DFT results

r2SCAN gives strontium aluminum tin silicide (Sr<sub>3</sub>Al<sub>2</sub>SnSi) (Imm2) a resistivity times mean free path along worst axis of 352 ×10⁻¹⁶ Ω m².

r2SCAN predicts that the Zr-Ta-Mo compound Zr<sub>3</sub>TaMo<sub>8</sub> (R3m) has a density of states within about 0.4 eV of the Fermi level of 0.573 states/eV per atom.

PBEsol+D3 predicts that La<sub>2</sub>OS<sub>2</sub> (Cmc2<sub>1</sub>) has a mean electron effective mass of 0.63 electron masses.

r2SCAN+rVV10 gives amorphous Ge14Se48Te38 (remark: a learned potential made the glass) a harmonic heat capacity (500 K) of 0.254 J/(g K) and a harmonic heat capacity (600 K) of 0.256 J/(g K).

SCAN+rVV10 gives C<sub>7</sub>H<sub>3</sub>F<sub>2</sub>P (P2<sub>1</sub>/m) a calculated band gap of 2.76 eV.

PBEsol gives CaYPd<sub>4</sub>Si<sub>2</sub>P<sub>2</sub> (P4mm) (uniaxial [110] strain of +2%) a volume of 16.5 Å³ per atom.

HSE06 gives Se<sub>Al</sub> in a-Al<sub>40</sub>O<sub>60</sub> (averaged over sites) (remark: this method missed its lab check; a learned potential made the glass; only 1 of 6 sites gave a value) a vertical level above valence band (charge +2 to +3) of -1.18 eV and a vertical level below conduction band (charge +2 to +3) of 6.70 eV.

PBEsol gives potassium zinc phosphide (KZnP) (P-6m2) a formation energy of -0.44 eV per atom.

r2SCAN predicts that strontium gallium iridium oxide (SrGaIrO<sub>6</sub>) (P312) has a log moment slope with log volume of 0.05 and a hydrostatic bulk modulus of 91.4 GPa.

r2SCAN+rVV10 with HSE06 band edges gives F<sub>Te</sub> in Te (R-3) a transition level above valence band (+1/-1) of 0.17 eV and a transition level below conduction band (+1/-1) of 0.72 eV.

r2SCAN gives neutral v<sub>Ta</sub> in tantalum niobium vanadium nitride (TaNb<sub>4</sub>VN<sub>6</sub>) (R3) (48 atoms/cell) a mean outward shift of the defect site's first shell of neighbours of 0.082 Å and a largest shift of a host atom of 0.090 Å.

r2SCAN predicts that the Fe-Ga-Al compound FeGaAl (I4mm) has a bulk over shear modulus of 1.26, a longitudinal sound speed of 6.22 km/s, a transverse sound speed of 3.86 km/s, a mean sound speed of 4.26 km/s, a Debye temperature of 540 K and a minimum lattice thermal conductivity of 1.4 W/(m K).

PBEsol predicts that MgHgS2 (P3m1) (remark: doubtful) has a mean electronic relative permittivity of 6.680 and a long-wavelength refractive index (mean over directions) of 2.585.

r2SCAN+rVV10 gives amorphous In79Zn11Zr10 oxide (remark: a learned potential made the glass) a Cahill-Pohl minimum thermal conductivity at 300 K of 0.90 W/(m K), a Cahill-Pohl minimum thermal conductivity at high temperature of 1.0 W/(m K), a longitudinal speed of sound of 5.05 km/s and a transverse speed of sound of 2.51 km/s.

HSE06 gives the (001) facet of lead aluminum titanium oxide (PbAl<sub>2</sub>TiO<sub>6</sub>) (C2/c) (t<sub>film</sub> = 5.5 Å) a calculated smallest direct gap of 4.671 eV.

r2SCAN gives sodium lithium ruthenium oxide (Na<sub>3</sub>Li<sub>2</sub>RuO<sub>6</sub>) (C2/m) a states at the Fermi level of 0.31 per eV per atom.

r2SCAN+rVV10 gives CsSr2Cl5 (Immm) a volume of 30.6 Å³ per atom.

r2SCAN with HSE06 band edges predicts that Cl<sub>S</sub> in strontium aluminum sulfide (SrAl<sub>2</sub>S<sub>4</sub>) (Fddd) (32h site at (0.0, 0.25, 0.67)) has a unpaired electrons (charge +1) of 0.00, a unpaired electrons (charge -1) of 0.00 and a unpaired electrons (charge -2) of 1.

HSE06 gives ScB<sub>12</sub>H<sub>12</sub> (C2/c) a calculated band gap of 2.38 eV.

HSE06 predicts that La2Mg6SiGe (Amm2) has a volume of 24.3 Å³ per atom.

LDA gives CaHfPb2O6 (F-43m) a calculated smallest direct gap of 2.713 eV.

r2SCAN+rVV10 gives the Sc-Ni-Pb compound ScNi<sub>2</sub>Pb (Fm-3m) a formation energy of -0.32 eV per atom.

r2SCAN gives Sr2PdPt3Sb4 (P-4m2) a permittivity at 633 nm (ε1) of -4.3 and a permittivity at 633 nm (ε2) of 8.9.

PET-OMat-S (machine-learned potential) gives the Ti-V compound TiV<sub>2</sub> (Fd-3m) a volume of 15.0 Å³ per atom.